First-principles data

Within r2SCAN, Y3CuGa3Si2 (P-62m) is found to have an Y 4d PDOS at EF (states/eV/Y atom) of 0.52, a Cu 3d PDOS at EF (states/eV/Cu atom) of 0.14, a Ga 4s PDOS at EF (states/eV/Ga atom) of 0.067, a Ga 4p PDOS at EF (states/eV/Ga atom) of 0.19 and a Si 3p PDOS at EF (states/eV/Si atom) of 0.24.
Within r2SCAN, ZnInGaSn (F-43m) is found to have a Zn 3d PDOS at EF (states/eV/Zn atom) of 0.008, an In 5s PDOS at EF (states/eV/In atom) of 0.13, an In 5p PDOS at EF (states/eV/In atom) of 0.36, a Ga 4s PDOS at EF (states/eV/Ga atom) of 0.11, a Ga 4p PDOS at EF (states/eV/Ga atom) of 0.30 and a Sn 5s PDOS at EF (states/eV/Sn atom) of 0.090.
Ba3La2PuTe6 (C2/m) was studied in r²SCAN+rVV10, where its Te 5p PDOS at EF (states/eV/Te atom) equals 0.062.
Within r²SCAN+rVV10, V2MoTe6 (C2/m) is found to have a V 3d PDOS at EF (states/eV/V atom) of 0.31, a Mo 4d PDOS at EF (states/eV/Mo atom) of 0.35, a Te 5s PDOS at EF (states/eV/Te atom) of 0.002 and a Te 5p PDOS at EF (states/eV/Te atom) of 0.10.
Within r2SCAN, ZrW2Mn9 (R-3m) is found to have a Zr 4d PDOS at EF (states/eV/Zr atom) of 0.67, a W 5d PDOS at EF (states/eV/W atom) of 1.11 and a Mn 3d PDOS at EF (states/eV/Mn atom) of 0.79.
Within r2SCAN, HfVMn (Amm2) is found to have a Hf 5d PDOS at EF (states/eV/Hf atom) of 0.78, a V 3d PDOS at EF (states/eV/V atom) of 0.85 and a Mn 3d PDOS at EF (states/eV/Mn atom) of 0.69.
Within r2SCAN, Sc2HfZn6 (P6/mmm) is found to have a Sc 3d PDOS at EF (states/eV/Sc atom) of 1.09, a Hf 5d PDOS at EF (states/eV/Hf atom) of 1.27 and a Zn 3d PDOS at EF (states/eV/Zn atom) of 0.017.
Fe3Pt4Ga (Pmmm) was studied in r2SCAN, where its Fe 3d PDOS at EF (states/eV/Fe atom) equals 0.75, its Pt 5d PDOS at EF (states/eV/Pt atom) equals 0.18, its Ga 4s PDOS at EF (states/eV/Ga atom) equals 0.071 and its Ga 4p PDOS at EF (states/eV/Ga atom) equals 0.20.
Within r2SCAN, Mn3C2 (R-3c) is found to have a Mn 3d PDOS at EF (states/eV/Mn atom) of 0.33 and a C 2p PDOS at EF (states/eV/C atom) of 0.072.
Within r2SCAN, Ca2Ir3As4 (Fmmm) is found to have a Ca 3d PDOS at EF (states/eV/Ca atom) of 0.28, an Ir 5d PDOS at EF (states/eV/Ir atom) of 0.69, an As 4s PDOS at EF (states/eV/As atom) of 0.029 and an As 4p PDOS at EF (states/eV/As atom) of 0.47.
Pt2Al (Pnma) was studied in r2SCAN, where its Pt 5d PDOS at EF (states/eV/Pt atom) equals 0.33 and its Al 3p PDOS at EF (states/eV/Al atom) equals 0.23.
RuZnP (Pnma) was studied in r2SCAN, where its Ru 4d PDOS at EF (states/eV/Ru atom) equals 0.52, its Zn 3d PDOS at EF (states/eV/Zn atom) equals 0.009 and its P 3p PDOS at EF (states/eV/P atom) equals 0.22.
Pd5P (C2/m) was studied in r2SCAN, where its Pd 4d PDOS at EF (states/eV/Pd atom) equals 0.36 and its P 3p PDOS at EF (states/eV/P atom) equals 0.40.
Hf2CuAg3 (P4mm) was studied in r2SCAN, where its Hf 5d PDOS at EF (states/eV/Hf atom) equals 0.65, its Cu 3d PDOS at EF (states/eV/Cu atom) equals 0.060 and its Ag 4d PDOS at EF (states/eV/Ag atom) equals 0.037.
ScMn2B4 (Immm) was studied in r2SCAN, where its Sc 3d PDOS at EF (states/eV/Sc atom) equals 0.29, its Mn 3d PDOS at EF (states/eV/Mn atom) equals 0.60 and its B 2p PDOS at EF (states/eV/B atom) equals 0.098.
Within r2SCAN, Sc4NiPd2Zn (R-3m) is found to have a Sc 3d PDOS at EF (states/eV/Sc atom) of 0.75, a Ni 3d PDOS at EF (states/eV/Ni atom) of 0.68, a Pd 4d PDOS at EF (states/eV/Pd atom) of 0.22 and a Zn 3d PDOS at EF (states/eV/Zn atom) of 0.011.
Within r2SCAN, Mg3Ag6Zn (P21/m) is found to have an Ag 4d PDOS at EF (states/eV/Ag atom) of 0.031 and a Zn 3d PDOS at EF (states/eV/Zn atom) of 0.004.
Sc2MgAl5 (Amm2) was studied in r2SCAN, where its Sc 3d PDOS at EF (states/eV/Sc atom) equals 0.57 and its Al 3p PDOS at EF (states/eV/Al atom) equals 0.20.
CaCu2Sn (P63/mmc) was studied in r2SCAN, where its Ca 3d PDOS at EF (states/eV/Ca atom) equals 0.39, its Cu 3d PDOS at EF (states/eV/Cu atom) equals 0.084, its Sn 5s PDOS at EF (states/eV/Sn atom) equals 0.025 and its Sn 5p PDOS at EF (states/eV/Sn atom) equals 0.42.
TiAgZn4 (P6/mmm) was studied in r2SCAN, where its Ti 3d PDOS at EF (states/eV/Ti atom) equals 1.79, its Ag 4d PDOS at EF (states/eV/Ag atom) equals 0.079 and its Zn 3d PDOS at EF (states/eV/Zn atom) equals 0.010.
Within r2SCAN, Sc2Mn2Zn15 (R-3m) is found to have a Sc 3d PDOS at EF (states/eV/Sc atom) of 1.08, a Mn 3d PDOS at EF (states/eV/Mn atom) of 0.68 and a Zn 3d PDOS at EF (states/eV/Zn atom) of 0.008.
Cu6Ga2Al (C2/m) was studied in r2SCAN, where its Cu 3d PDOS at EF (states/eV/Cu atom) equals 0.077, its Ga 4s PDOS at EF (states/eV/Ga atom) equals 0.068, its Ga 4p PDOS at EF (states/eV/Ga atom) equals 0.33 and its Al 3p PDOS at EF (states/eV/Al atom) equals 0.23.
Y6CO3N2 (C2/m) was studied in r2SCAN, where its Y 4d PDOS at EF (states/eV/Y atom) equals 0.33, its C 2p PDOS at EF (states/eV/C atom) equals 0.065, its O 2p PDOS at EF (states/eV/O atom) equals 0.042 and its N 2p PDOS at EF (states/eV/N atom) equals 0.041.
Ca2La2Mg3 (Cmmm) was studied in r2SCAN, where its Ca 3d PDOS at EF (states/eV/Ca atom) equals 0.60, its La 5d PDOS at EF (states/eV/La atom) equals 0.93 and its La 4f PDOS at EF (states/eV/La atom) equals 0.11.